Simulation summary

Q: What does PET-OMat-S (machine-learned potential) give for Si7C (#146)?
A: The volume of the conventional unit cell (hexagonal axes, 24 atoms) is 382.6 Å³.

Task: estimate the DFT (r2SCAN) result for Y2In (#62).
Answer: unit cell volume (12 atoms) 346.4 Å³ and volume per atom 28.87 Å³

Q: What does BEEF-vdW give for Sr3Ta2O3S4 (#173)?
A: The conventional cell volume (Z = 2) is 515.1 Å³.

Task: estimate the DFT (r2SCAN) result for Al5As3Se3 (#25).
Answer: cell volume 264.4 Å³ and number of formula units Z 1

Task: estimate the DFT (r2SCAN) result for BaW4N6 (#25).
Answer: volume of the conventional unit cell 276.3 Å³ and number of formula units Z 2

Task: estimate the r2SCAN+rVV10 result for Mg2ScTaO6 (#146).
Answer: conventional cell volume (hexagonal axes, Z = 3) 328.2 Å³ and volume per atom 10.94 Å³

Q: What does DFT (LDA) give for PbCd2SeTe2 (Cm)?
A: The unit cell volume (12 atoms) is 410.4 Å³.

Task: estimate the DFT (r2SCAN) result for Li2ZrO3 (Cmmm) (remark: doubtful: the cell isn't fully relaxed).
Answer: unit cell volume 128.8 Å³, number of formula units Z 2 and volume per atom 10.73 Å³